DFT results

Ba5MgAg4 in P4/mmm / DFT (r2SCAN) / volume 35.5 Å³/atom
Y2MnO4(AsO4) in I-4m2, at 300 K / r²SCAN+U / frequency below which heat is carried (50%) 76 cm-1 / frequency below which heat is carried (90%) 193 cm-1